Calculated properties

CoPtCu2 (P2/m) by r2SCAN+rVV10 (remark: another spin order may be lower) -> total magnetic moment 2.21 μB per formula unit
Zr2Se3S (P-3m1) by r2SCAN+rVV10 -> total magnetic moment 0.00 μB per formula unit
L12 TiCo3 (Pm-3m) by r2SCAN+SOC (remark: doubtful) -> magnetic moment 2.8 μB per formula unit
tetragonal indium monoxide (I4/mmm) by r²SCAN -> total spin moment 0.00 μB per formula unit